Computed values

[r²SCAN] Y₂RhSi₃ (yttrium rhodium silicide) in P6₃/mmc (remark: metallic, and in good metals electrons carry most of the heat): electronic thermal conductivity from the Wiedemann–Franz law at room temperature = 21 W/m·K, Pugh ratio (K/G) = 1.48, compressional wave velocity = 6.33 km s⁻¹, vt = 3.77 km s⁻¹, average sound velocity = 4.18 km s⁻¹, Debye temperature (ΘD) = 466 K, theoretical minimum κL = 1.1 W/m·K
[r²SCAN] Ta-V-Ir compound Ta₃V₈Ir in R3m: Drude plasma energy ħΩ_p = 3.33 eV, rms band velocity at the Fermi level = 2.97 ×10⁵ m/s, ρ0λ product = 14.7 ×10⁻¹⁶ Ω m², minimum plasma frequency = 3.22 eV, maximum plasma frequency = 3.39 eV, ρλ product along the best axis = 13.8 ×10⁻¹⁶ Ω m²
[SevenNet-0 (machine-learned potential)] Zr-Pd-Pt-Tl compound ZrPdPtTl in F4̄3m: volume = 18.9 Å³/atom
[r²SCAN] V0.5Nb0.5B2 in P6/mmm, random alloy: mixing energy = 30.4 meV per atom, alloy interaction parameter = 0.365 eV per shared site, crystal density = 6.05 g/cc, excess volume relative to Vegard's law = 1.0 %
[r2SCAN+U] MgVO₂ (magnesium vanadium oxide) in R3̄m, (101̄10) surface, terminated by O over MgV, from the bulk band edges: valence band maximum below the vacuum level = 4.26 eV
[r2SCAN+rVV10] LaYSb in I4/mmm: magnetic moment at the La site = 0.12 μ_B, magnetic moment at the Y site = 0.11 μ_B
[BEEF-vdW] Nb-Pt-Au compound Nb₁₀PtAu in P1̄: calculated E_gap = 0.00 eV
[r²SCAN] Zr-Mo-Tc compound Zr₂MoTc₃ in P6₃/mmc: formation energy from the elements = -0.29 eV/atom
[r2SCAN+rVV10] SbAs₃Se₆ in P2₁/m, small electron polaron (remark: no self-trapped carrier was found): self-trapping energy = 0.00 eV
[r2SCAN+rVV10] Fr₂CdSe₂ (francium cadmium selenide) in Ibam: EFG tensor eigenvalue Vzz for Fr = -10.2 ×10²¹ V/m², asymmetry parameter of the electric field gradient at Fr = 0.76, EFG tensor eigenvalue Vzz for Cd = -3.04 ×10²¹ V/m², asymmetry parameter of the electric field gradient at Cd = 0.35, EFG tensor eigenvalue Vzz for Se = -14.2 ×10²¹ V/m², asymmetry parameter of the electric field gradient at Se = 0.02
[r2SCAN+rVV10] melt-quenched amorphous Te-S-Sb (38 at.% S and 13 at.% Sb, balance Te) (remark: a learned potential made the glass): volumetric mass density = 4.76 g/cc
[r2SCAN+rVV10] Fd-3m Ge(100) on P42/nmc Zn3P2(001): ideal work of separation = 1.41 J/m^2, shortest interatomic distance across the interface = 2.38 Å, interface dipole barrier = 0.67 eV